BiNbO4 [P-1]; r2SCAN; cell volume V (24 atoms) 330.0 Å³; volume per atom 13.75 Å³
monoclinic In2BiSe [C2/m]; LDA; unit cell volume 212.2 Å³; number of formula units Z 2; volume per atom 26.53 Å³
rhombohedral Mg2AlGa3O8 [R-3m]; SG4; volume of the unit cell (hexagonal axes) 428.2 Å³; number of formula units Z 3
orthorhombic Sn3CSi12 [Fmm2]; PET-MAD-S 1.6 (machine-learned potential); unit cell volume 1333 Å³; number of atoms in the cell 64
Cs2TcOF5 [I4mm]; r2SCAN; volume of the unit cell 376.7 Å³; number of atoms in the cell 18
tetragonal BaMnCu3Ge3 [P4/nmm]; r2SCAN+rVV10; unit-cell volume (Z = 2) 291.7 Å³
LiCo2IO6 [R3]; PET-OMat-S (machine-learned potential); unit-cell volume (hexagonal axes) 306.6 Å³; number of atoms in the cell 30
monoclinic Ag2SeS [Cm]; PET-OMat-S (machine-learned potential); unit cell volume 171.3 Å³; number of formula units Z 2
trigonal InYO3 [P3m1]; PBEsol; volume of the unit cell (Z = 1) 63.91 Å³; volume per atom 12.78 Å³
L12 HfAl3; r2SCAN; volume of the unit cell 67.00 Å³; number of atoms in the cell 4
orthorhombic BaCO3 [Imm2]; r2SCAN; unit cell volume 160.8 Å³; number of formula units Z 2
monoclinic Ag2ZnC4N4S4 [C2/c]; PET-OMat-S (machine-learned potential); unit cell volume (60 atoms) 1348 Å³
Ag4AuZn [Amm2]; r2SCAN; conventional cell volume 202.0 Å³; number of atoms in the cell 12; volume per atom 16.83 Å³
cubic K3MoSe4 [I-43m]; PBEsol; volume of the conventional unit cell 489.5 Å³; number of formula units Z 2; volume per atom 30.59 Å³
orthorhombic NiPd7Cu2 [Amm2]; HSE06 (remark: doubtful); cell volume V (Z = 2) 283.1 Å³
orthorhombic La2RhCuGe4 [Amm2]; r2SCAN; cell volume V (16 atoms) 326.7 Å³
hexagonal SiSn [P63mc]; GFN1-xTB (tight binding); unit-cell volume 109.9 Å³; number of formula units Z 2
orthorhombic SrCo2In5 [Immm]; r2SCAN; unit cell volume (Z = 2) 363.5 Å³; volume per atom 22.72 Å³
monoclinic ordered Cs0.5Rb0.5LaSi4 [C2]; PET-OMat-S (machine-learned potential); volume of the conventional unit cell (24 atoms) 583.5 Å³
YZn2O6 [P-31m]; PBEsol; volume of the conventional unit cell (Z = 1) 106.1 Å³
CoNi2 [I4/mmm]; r2SCAN; unit cell volume 63.36 Å³; number of formula units Z 2
trigonal ZrPt2S5Se [P3m1]; r2SCAN+D3(BJ); volume of the unit cell (Z = 1) 181.2 Å³
monoclinic PaOBr3 [C2/m]; r2SCAN+rVV10; unit cell volume 575.0 Å³; number of atoms in the cell 20; volume per atom 28.75 Å³
cubic Fe [Fm-3m]; SCAN (remark: doubtful); unit-cell volume 39.55 Å³; number of atoms in the cell 4
tetragonal PbCdSe2 [I-42d]; r2SCAN; volume of the unit cell (Z = 4) 544.5 Å³
hcp Y; SCAN; unit cell volume (2 atoms) 67.28 Å³; volume per atom 33.64 Å³
GeSn2Se2Te [Fmm2]; LDA; unit cell volume 633.2 Å³; number of formula units Z 4; volume per atom 26.39 Å³
tetragonal MoWO6 [P4mm]; PBE; cell volume 115.5 Å³; number of formula units Z 1
cubic HfVF6 [Fm-3m]; r2SCAN; unit cell volume 536.6 Å³; number of formula units Z 4
cubic RuSe2 [Pa-3]; LDA; cell volume (Z = 4) 211.0 Å³
cubic Li3Cd [Fm-3m]; PBE+D3(BJ); unit cell volume 268.0 Å³; number of atoms in the cell 16
tetragonal Ca2ScNbO6 [P4/mmm]; SevenNet-0+D3(BJ) (machine-learned potential); unit cell volume (Z = 1) 130.7 Å³